Simulation summary

* intermetallic Sc₂Pt₂Ga₃Al (Cm, no. 8): r2SCAN B_0 128 GPa
* intermetallic TiNiZn₂ (I4/mmm, no. 139): r2SCAN unscreened Drude plasma energy 3.71 eV, lowest principal unscreened plasma frequency 3.26 eV, lowest plasmon energy 14.60 eV, solar absorptance α_s (opaque) 45 %, VLT (10 nm film) 25 %, width of the hyperbolic region 0.00 eV